Calculated properties

formula, symmetry, theory, remark, result
ordered CdTe0.25Se0.5S0.25, I-42m, r2SCAN and r2SCAN+rVV10, signs depend on the cell's orientation, electro-optic coefficient r41 4.01 pm/V; electro-optic coefficient r63 4.00 pm/V
ordered SnSe0.25S0.75, Pm, r2SCAN and r2SCAN+rVV10, signs depend on the cell's orientation, electro-optic coefficient r51 0.51 pm/V; electro-optic coefficient r53 0.43 pm/V; electro-optic coefficient r42 0.40 pm/V; electro-optic coefficient r31 -0.23 pm/V
Ca2MgWN4, Pmn2_1, r²SCAN, signs depend on the cell's orientation, electro-optic coefficient r33 1.20 pm/V; electro-optic coefficient r13 -0.86 pm/V; electro-optic coefficient r23 -0.82 pm/V; electro-optic coefficient r51 -0.61 pm/V; electro-optic coefficient r42 -0.41 pm/V
Ag2CdSnS4, Pc, r2SCAN and r2SCAN+rVV10, signs depend on the cell's orientation, electro-optic coefficient r51 -0.97 pm/V; electro-optic coefficient r13 -0.90 pm/V; electro-optic coefficient r42 0.82 pm/V; electro-optic coefficient r33 -0.11 pm/V
Ag2SiS3, Cmc2_1, r²SCAN, signs depend on the cell's orientation, electro-optic coefficient r51 3.46 pm/V; electro-optic coefficient r13 2.31 pm/V; electro-optic coefficient r42 1.86 pm/V; electro-optic coefficient r23 1.67 pm/V; electro-optic coefficient r33 -1.53 pm/V
KYSiS4, P21, r²SCAN, signs depend on the cell's orientation, electro-optic coefficient r63 -0.24 pm/V; electro-optic coefficient r41 0.01 pm/V
GaPSe2S2, P1, r2SCAN and r2SCAN+rVV10, signs depend on the cell's orientation, electro-optic coefficient r41 -4.83 pm/V; electro-optic coefficient r52 -4.76 pm/V; electro-optic coefficient r63 -4.09 pm/V; electro-optic coefficient r51 2.58 pm/V; electro-optic coefficient r13 2.41 pm/V; electro-optic coefficient r11 -2.41 pm/V
ordered Ba0.25Sr0.75ZrO3, Pm, r²SCAN, signs depend on the cell's orientation, electro-optic coefficient r33 1.21 pm/V; electro-optic coefficient r11 -1.12 pm/V; electro-optic coefficient r42 0.59 pm/V; electro-optic coefficient r51 0.54 pm/V; electro-optic coefficient r31 0.48 pm/V; electro-optic coefficient r62 0.30 pm/V
NaI3O8, P-4, r²SCAN, signs depend on the cell's orientation, electro-optic coefficient r41 -17.1 pm/V; electro-optic coefficient r51 -6.83 pm/V; electro-optic coefficient r63 -3.63 pm/V; electro-optic coefficient r13 -2.64 pm/V
rhombohedral MoS2, -, r2SCAN and r2SCAN+rVV10, signs depend on the cell's orientation, electro-optic coefficient r33 1.47 pm/V; electro-optic coefficient r22 0.15 pm/V; electro-optic coefficient r51 0.14 pm/V; electro-optic coefficient r13 0.06 pm/V
ScTaO4, Pnc2, r²SCAN, signs depend on the cell's orientation, electro-optic coefficient r33 6.40 pm/V; electro-optic coefficient r42 4.74 pm/V; electro-optic coefficient r23 4.12 pm/V; electro-optic coefficient r13 2.28 pm/V; electro-optic coefficient r51 2.09 pm/V
Ba2MgGe2O7, P-42_1m, r²SCAN, signs depend on the cell's orientation, electro-optic coefficient r41 0.35 pm/V; electro-optic coefficient r63 -0.01 pm/V